Computed values

When monoclinic Pd₂P₂O₇ [#15] is calculated with r2SCAN, the Fröhlich coupling α of the holes is 3.19, the mean energy of the longitudinal polar phonons is 84 meV and the electronic permittivity behind the polarons is 4.41.